* AgScF4 [P21/c]: DFT-r2SCAN C11 62.3 GPa, C12 43.2 GPa, C13 33.3 GPa, C22 77.9 GPa, C23 48.9 GPa, C33 87.7 GPa
* LaScNpO6 [P-31c]: DFT-r2SCAN C11 223 GPa, C12 129 GPa, C13 89.1 GPa, C33 129 GPa, C44 56.8 GPa, C15 15.8 GPa
* ordered RhGa0.5Al0.5 [P4/mmm]: DFT-r2SCAN C11 324 GPa, C12 164 GPa, C13 159 GPa, C33 330 GPa, C44 107 GPa, C66 108 GPa
* Zr2Ni3Pt3 [Pmmm]: DFT-r2SCAN C11 299 GPa, C12 161 GPa, C13 164 GPa, C22 329 GPa, C23 158 GPa, C33 320 GPa